Calculated properties

Q: What does DFT-r2SCAN give for Mn13Ge2 (space group P-1)?
A: The shear modulus is 43.1 GPa, the Young's modulus is 110 GPa, the Poisson ratio is 0.27, the density is 6.43 g/cm³, the hydrostatic bulk modulus is 80.0 GPa and the universal anisotropy index is 3.0.